Computed values

Within DFT (PBEsol), Fe5Co6Pt2Cu (P4mm) (remark: another spin order may be lower) is found to have a magnetic moment per formula unit of 24.81 μB.
Within r2SCAN meta-GGA, Sr2CaAlGe2 (Ibam) is found to have a magnetic moment per formula unit of 0.80 μB.
MnCoPt (P-3m1, no. 164) was studied in r2SCAN meta-GGA, where its magnetic moment per formula unit equals 2.03 μB.
Sr2RhMoO6 (I4/m) was studied in r²SCAN+U (remark: the magnetic order is undecided), where its magnetic moment per formula unit equals 1.0 μB.
Within r²SCAN+U+rVV10, K$_2$CdVCl$_6$ (Fm-3m, no. 225) is found to have a magnetic moment per formula unit of 0.00 μB.
LiZn$_2$InTe$_4$ (Pmn2$_1$, no. 31) was studied in HSE06 hybrid DFT, where its magnetic moment per formula unit equals 0.00 μB.
NaRaAs (P-62m) was studied in r²SCAN+rVV10, where its magnetic moment per formula unit equals 0.00 μB.
Gd2Zr2O7 (Fd-3m) was studied in HSE06 hybrid DFT, where its magnetic moment per formula unit equals 0.00 μB.
chalcopyrite CuGaSe2 (I-42d) was studied in r²SCANh, where its magnetic moment per formula unit equals 0.00 μB.
Within r2SCAN meta-GGA, melilite-type Ba$_2$MgSi$_2$O$_7$ is found to have a magnetic moment per formula unit of 0.00 μB.
YCo3B2 (P6/mmm) was studied in DFT (PBE), where its magnetic moment per formula unit equals 0.00 μB.
Within PBEsol+U, PuOCl (P4/nmm) is found to have a magnetic moment per formula unit of 5.00 μB.